Compound, Space group, Case, Functional, Remark, Result
Ge7SbO15F, P1, -, HSE, -, mean atomic volume 17.3 Å^3/atom
"hexagonal AlN(11-20)/cubic HfO2(110) interface, fit 3", -, -, r2SCAN+rVV10, -, work of separation per unit area 2.08 J m-2; shortest distance across the interface 1.76 Å; interface dipole Δ 1.65 eV
Zn9Mg2Ca, R-3m, -, r²SCAN, -, average Bader charge of Ca 1.34 e; average Bader charge of Mg 1.55 e; average Bader charge of Zn -0.49 e
Cd2Na14O9, P-3, "V_O defect, Wyck. 1a, frac. coords. 0 0 0", r2SCAN with HSE06 band edges, further charges may be stable, "E_ZPL (hole capture, initial charge +1) 1.50 eV; relaxation energy for hole capture in charge state +1 0.75 eV; mean phonon energy of the q → q + 1 hole-capture transition with q = +1 35 meV; lower bound on the HR factor for hole capture at charge +1 21.5; classical hole capture barrier from the configuration coordinate diagram (initial charge +1) 0.18 eV; PL band maximum ħω_max for radiative capture of a VBM hole in charge state +1 0.74 eV"
Zn2GeAs4, Pnma, -, r²SCAN, -, CBM effective mass 0.28 m_0
ZnCuSe2, P3m1, -, "r2SCAN, for the best-conducting or the mean polarisation", -, energy of the first plasmon for the polarisation of highest conductivity or averaged over polarisations 1.83 eV
FeNbHf2, P4/mmm, -, r²SCAN, -, imaginary part of the interband dielectric function at 3 eV 17; imaginary part of the interband dielectric function at 5 eV 12
FeLa3O6, Cmc21, -, r2SCAN+U and HSE06, -, static dielectric constant 17.2